Simulation summary

Compound  Space group  Theory  Result
Y-Mo-Ru compound Y2MoRu3  R-3m  r2SCAN  volume of the conventional unit cell (hexagonal axes, Z = 3) 327.4 Å³
rubidium silver iodide Rb2AgI3  P-3m1  r2SCAN  unit cell volume 249.2 Å³; number of atoms in the cell 6